Q: What does r²SCAN give for TiZrN2 in C2/m (+1.6% uniaxial strain along [010], other dimensions held)?
A: The electronic DOS in a window of about ±0.4 eV centered on the Fermi energy is 0.394 states/eV per atom, the E$_{strained}$ − E$_{unstrained}$ is 3.754 meV atom⁻¹ and the applied uniaxial stress (σ > 0 for tension) is 7.116 GPa.

Task: estimate the r²SCAN result for Al5 Co4 Pt1 in P4/mmm.
Answer: total DOS at the Fermi energy calculated with SOC 0.26 per eV per atom and binding energy per atom relative to free atoms (SOC included) 4.78 eV per atom

Task: estimate the r²SCAN result for CuMg2(PO4)2 in P-1 (at 600 K).
Answer: lattice thermal conductivity along the a axis within a single 100 nm grain 5.5 W/mK, b-axis κ$_{ph}$ within one 100 nm crystallite 4.4 W/mK and grain-interior phonon thermal conductivity parallel to c at 100 nm grain size 4.0 W/mK

Task: estimate the HSE06 with spin–orbit coupling result for electrons in As1 Ba6 P3 in R3.
Answer: Seebeck coefficient (1e+18 cm⁻³ doping, 600 K) -424 μV/K, Seebeck coefficient (1e+19 cm⁻³ doping, 600 K) -232 μV/K and Seebeck coefficient (1e+20 cm⁻³ doping, 600 K) -83 μV/K

Task: estimate the r²SCAN+rVV10 result for Cl6 Cs1 Li1 Pt1 in P312.
Answer: EFG tensor eigenvalue V$_{zz}$ for Cs -8.93 ×10²¹ V/m², cesium electric field gradient (EFG) asymmetry parameter 0.00, abs(C$_Q$) for Cs 0.740 MHz, highest-frequency Cs NQR line 0.159 MHz, EFG tensor eigenvalue V$_{zz}$ for Li 0.026 ×10²¹ V/m² and lithium electric field gradient (EFG) asymmetry parameter 0.00

Task: estimate the r²SCAN result for Bi2GeO5 in Pnma.
Answer: highest LO frequency of the IR-active modes 807 cm-1

Q: What does HSE06 give for C$_{13}$H$_{14}$Cl$_2$CoN$_2$ in Imm2?
A: The electronic dielectric constant is 3.04, the refractive index (RI) is 1.74, the double refraction is 0.168, the sub-bandgap reflectance is 0.073 and the electronic polarizability α$_e$ is 30.1 Å³ per formula unit.

Q: What does r²SCAN give for Hf3Fe4P4 in Immm?
A: The avg. Bader charge (Hf) is 1.67 e, the avg. Bader charge (Fe) is 0.19 e and the avg. Bader charge (P) is -1.44 e.